According to r2SCAN+U, β-CrPO4 has a total spin moment of 0.00 μB/formula unit.

At the HSEsol level, PdRh2Ni2 [Immm, #71] (remark: another spin order may be lower) shows a total spin moment of 4.45 μB/formula unit.